With DFT (r2SCAN), we obtain for Ba2OsOF6 (Cc) a convex hull distance ΔE_hull of 0.0 meV/atom, an energy of cohesion of 5.20 eV per atom and a ρ of 6.30 g/cm3.